Calculated properties

With r2SCAN, we obtain for monoclinic LaGd₃S₆ (#11) a convex hull distance ΔE_hull of 0.0 meV per atom, a cohesive energy of 5.78 eV atom⁻¹ and a ρ_calc of 5.40 g/cc. Calculations on monoclinic Cs₂U₃WO₁₂ (#12) with r2SCAN+U yield a convex hull distance ΔE_hull of 4 meV per atom and a ρ_calc of 6.74 g/cc. With r2SCAN+rVV10, we obtain for monoclinic Y₆AlS₃ (#11) a convex hull distance ΔE_hull of 63 meV per atom, a cohesive energy of 5.35 eV atom⁻¹ and a ρ_calc of 4.39 g/cc. With r2SCAN+rVV10, we obtain for cubic Tl₂PdCl₆ (#225) a convex hull distance ΔE_hull of 0.0 meV per atom, a cohesive energy of 2.87 eV atom⁻¹, a ρ_calc of 5.35 g/cc and a formation energy with SOC of -0.940 eV atom⁻¹. With r2SCAN+U, we obtain for monoclinic Zn₂MnO₃ (#9) a convex hull distance ΔE_hull of 19 meV per atom and a ρ_calc of 5.26 g/cc. Calculations on orthorhombic titanium(III) oxybromide (TiOBr) (#59) with r2SCAN+U+rVV10 yield a convex hull distance ΔE_hull of 0.0 meV per atom and a ρ_calc of 4.22 g/cc. In experiments on it, the density is 4.22 g/cm³ (293 K, pycnometry). Calculations on monoclinic Ba₃ScNp₂O₉ (#8) with r2SCAN yield a convex hull distance ΔE_hull of 22 meV per atom, a cohesive energy of 6.40 eV atom⁻¹ and a ρ_calc of 7.45 g/cc. Calculations on tetragonal Ba₈Hf₃Sb₄O₂₄ (#139) with r2SCAN yield a convex hull distance ΔE_hull of 0.0 meV per atom, a cohesive energy of 5.79 eV atom⁻¹, a ρ_calc of 7.34 g/cc and a formation energy with SOC of -2.866 eV atom⁻¹.